## rhombohedral graphite (C) in R-3m
GFN1-xTB (tight binding) results
energy difference ΔE relative to the diamond-type (A4) structure: 212.2 meV atom⁻¹